Computed values

Task: estimate the r²SCAN result for Ca3Al3SbSi2O14 in P321 (remark: without LO-TO splitting).
Answer: top zone-centre optical mode 1001 cm^-1

Q: What does PET-OMAD-S (machine-learned potential) give for Ta5MoN6 in P-6 (remark: without LO-TO splitting)?
A: The top zone-centre optical mode is 697 cm^-1.

Task: estimate the PET-OMAD-S (machine-learned potential) result for In3Ga2Al2P7 in I-4m2 (on the lattice of In3Ga2Al2As7) (remark: without LO-TO splitting).
Answer: top zone-centre optical mode 391 cm^-1

Task: estimate the r²SCAN result for Be2MgCdSe4 in I-4 (remark: without LO-TO splitting).
Answer: top zone-centre optical mode 494 cm^-1

Task: estimate the r²SCAN result for CuSnBi in F-43m (at p = 1.5 GPa) (remark: without LO-TO splitting).
Answer: top zone-centre optical mode 112 cm^-1

Q: What does r2SCAN+rVV10 give for BaIn2Te2Se2 in Cccm (remark: without LO-TO splitting)?
A: The top zone-centre optical mode is 224 cm^-1.

Q: What does PET-OMAD-S (machine-learned potential) give for Zr4Mo4Al3Ga in Amm2 (remark: without LO-TO splitting)?
A: The top zone-centre optical mode is 362 cm^-1.

Q: What does PBEsol give for PbSc2SnO6 in R3 (remark: without LO-TO splitting)?
A: The top zone-centre optical mode is 654 cm^-1.

Task: estimate the r²SCAN result for InPb2 in I4/mmm (remark: without LO-TO splitting).
Answer: top zone-centre optical mode 83 cm^-1

Q: What does r²SCAN give for Y3PO3 in C2/m (remark: without LO-TO splitting)?
A: The top zone-centre optical mode is 580 cm^-1.

Q: What does r²SCAN give for Ti2Sn3C5 in R3m (remark: without LO-TO splitting)?
A: The top zone-centre optical mode is 727 cm^-1.

Task: estimate the SevenNet-l3i5 (machine-learned potential) result for HfZr2 in P6/mmm (-1.5% biaxial strain in the (0001) plane) (remark: without LO-TO splitting).
Answer: top zone-centre optical mode 163 cm^-1

Task: estimate the HSE06 result for cubic Cs2NaAlF6 in Fm-3m (-1% (001) biaxial strain) (remark: without LO-TO splitting).
Answer: top zone-centre optical mode 527 cm^-1

Task: estimate the r²SCAN result for GaAl2P2As in P3m1 (at p = 1.5 GPa) (remark: without LO-TO splitting).
Answer: top zone-centre optical mode 450 cm^-1

Task: estimate the HSE06 result for BaCuZnSn in R3m (remark: without LO-TO splitting).
Answer: top zone-centre optical mode 169 cm^-1

Task: estimate the N12 result for titanium orthosilicate in Cmmm (remark: without LO-TO splitting).
Answer: top zone-centre optical mode 864 cm^-1